Computed values

KAu₃Te₂ (P-3m1) by DFT (r2SCAN) → total spin moment per formula unit 0.00 μB